Simulation summary

At the G₀W₀@r²SCAN level, cubic Li4Si3(BF4)4F12 (I-43m, #217) shows a theoretical E_g,dir − E_g (G0W0, no excitonic effects) of 0.03 eV.